Simulation summary

At the r2SCAN+rVV10 level, monoclinic CuCd2InSe4 (Cm) (-1% biaxial strain in the (010) plane) shows an average volume per atom of 26 A^3/atom.
At the HSE06 hybrid DFT level, Zn2Al3InSi2N8 (C2) shows an average volume per atom of 11 A^3/atom.